Simulation summary

Formula; Space group; System; Functional; Result
CdCsP₃O₉; Pnma, no. 62; In_Cd; r2SCAN with HSE06 band edges; "trap level Et − Ev (-/+) 5.00 eV; trap depth Ec − Et (-/+) 1.42 eV"
cubic dimagnesium stannide; -; Li_Mg; DD-RSH-CAM; "trap level Et − Ev (-/0) 0.01 eV; trap depth Ec − Et (-/0) 0.07 eV"
In₂ZnSe₂S₂; P1, no. 1; V_In, site 1a at 0.5 0.49 0.0; r2SCAN+rVV10 with HSE06 band edges; "trap level Et − Ev (2+/3+) 0.04 eV; trap depth Ec − Et (2+/3+) 2.15 eV; trap level Et − Ev (+/2+) 0.26 eV; trap depth Ec − Et (+/2+) 1.93 eV; trap level Et − Ev (-/+) 0.95 eV; trap depth Ec − Et (-/+) 1.23 eV"
fluorite calcium difluoride; -; Fᵢ–Fᵢ; HSE06 hybrid DFT; "trap level Et − Ev (0/+) 1.02 eV; trap depth Ec − Et (0/+) 8.43 eV; trap level Et − Ev (-/0) 2.01 eV; trap depth Ec − Et (-/0) 7.44 eV; trap level Et − Ev (2-/-) 2.29 eV; trap depth Ec − Et (2-/-) 7.16 eV"